Calculated properties

formula & symmetry & functional & remark & BaIr2Cu–BaCo2Cu mixing energy (R3m endmembers as reference) [meV per atom] \\
\hline
BaCoIrCu & Cm & HISS & doubtful & -55.20 \\